DFT results

Calculations on TaFe₂ (I4/mmm, no. 139) with r²SCAN yield an rms electron velocity at the Fermi level of 5.29 10⁵ m/s and a difference in squared plasma frequency (majority spin minus minority spin) of 2.9 eV².